Calculated properties

Hf2NiCu3Ga2 (P3m1)
functional: r2SCAN
bulk modulus: 154 GPa

Co2RuSi2 (R3m)
functional: PET-OMat-S (machine-learned potential)
bulk modulus: 205 GPa

Nd3CoGe2 (Pnma)
functional: r2SCAN
bulk modulus: 64 GPa

SiCH2Cl3 (P21/c)
functional: r2SCAN+rVV10
bulk modulus: 9 GPa

Al3As2Ga3Sb4 (P3m1)
functional: r2SCAN
bulk modulus: 58 GPa

Ir2WAl (P4/mmm)
functional: r2SCAN
bulk modulus: 303 GPa

TaNiPt (Ama2)
functional: r2SCAN
bulk modulus: 250 GPa

Mg3NbIr4 (P4/mmm)
functional: PBEsol
bulk modulus: 187 GPa

InNi2Y2 (P4/mbm)
functional: r2SCAN
bulk modulus: 87 GPa

Cu2P2Th (P-3m1)
functional: r2SCAN
bulk modulus: 117 GPa

CaO6Ru2 (Pnma)
functional: r2SCAN
bulk modulus: 151 GPa

AlCo2Sc3 (Fd-3m)
functional: r2SCAN
bulk modulus: 79 GPa